Q: What does r²SCAN give for orthorhombic V2Bi24O41 (space group P222, no. 16)?
A: The magnetic moment is 0.00 μB per formula unit.

Q: What does HSEsol give for hexagonal CuPdCo4 (space group P-6, no. 174) (remark: another spin order may be lower)?
A: The magnetic moment is 8.26 μB/formula unit.

Q: What does vdW-DF-C09 give for rhombohedral ZrTi2PbO6 (space group R32, no. 155) (remark: another spin order may be lower)?
A: The total magnetic moment is 1.48 μB per formula unit.

Q: What does r²SCAN+U+rVV10 give for triclinic C12H16I3KMnO15 (space group P1, no. 1)?
A: The net moment per formula unit is 5.00 μB.

Q: What does HSE give for orthorhombic AcYO3 (space group Pnma, no. 62)?
A: The total spin moment per formula unit is 0.00 μB.

Q: What does r²SCAN+U give for monoclinic NiZnGe2O6 (space group C2/c, no. 15)?
A: The total spin moment is 0.00 μB per formula unit.

Q: What does r²SCAN give for orthorhombic BeNbH (space group Cmcm, no. 63)?
A: The net magnetic moment is 0.00 μB/formula unit.

Q: What does r²SCAN+rVV10 give for Y6RuI10 (space group P-1)?
A: The magnetic moment per formula unit is 0.00 μB.